Q: What does r2SCAN+rVV10 give for a two-layer FeTe slab?
A: The interfacial normal stiffness is 39.7 GPa/nm, the interfacial shear stiffness is 27.6 GPa/nm and the z_min(upper-layer nuclei) − z_max(lower-layer nuclei) is 3.180 Å.